* Cs2MnBr4 (space group I4/mmm): HISS (remark: not the ground state) cell volume V 524.0 Å³, number of formula units Z 2, volume per atom 37.43 Å³